Zn3MgSe4 in I-42m, No. 121 was studied in DFT (r2SCAN), where its largest squared electromechanical coupling factor for thickness-shear vibration equals 0.2 %, its largest effective transverse piezoelectric coefficient of a clamped film equals 0.07 C m⁻² and its max. energy harvesting FoM equals 0.1 GPa.
Cd2GeSiAs4 in I-4, No. 82 was studied in r²SCAN+rVV10 and r²SCAN, where its largest squared electromechanical coupling factor for thickness-shear vibration equals 0.4 %, its largest effective transverse piezoelectric coefficient of a clamped film equals 0.15 C m⁻² and its max. energy harvesting FoM equals 0.2 GPa.
In3CuSe5 in P1, No. 1 was studied in r²SCAN+rVV10 and r²SCAN, where its largest squared electromechanical coupling factor for thickness-shear vibration equals 2.2 %, its largest effective transverse piezoelectric coefficient of a clamped film equals 0.28 C m⁻² and its max. energy harvesting FoM equals 0.74 GPa.
Within DFT (r2SCAN), Zn3CdO4 in P3m1, No. 156 is found to have a largest squared electromechanical coupling factor for thickness-shear vibration of 16.2 %, a largest effective transverse piezoelectric coefficient of a clamped film of 1.26 C m⁻² and a max. energy harvesting FoM of 16.8 GPa.